Computed values

[hybrid DFT (HSE06)] Rb2Cu2NiCl6 (P-1): calculated band gap = 3.09 eV